DFT results

Compound; Space group; Method; Result
O; Cmcm, #63; rVV10; "unit cell volume 93.94 Å³; number of atoms in the cell 8"
Ag2BaGa; R-3m, #166; SCAN; "unit cell volume (hexagonal axes) 313.6 Å³; number of formula units Z 3"
RhCo; P-6m2; PBEsol; unit cell volume (2 atoms) 24.53 Å³
NTa; P63mc, #186; r²SCAN+rVV10; unit cell volume (4 atoms) 51.75 Å³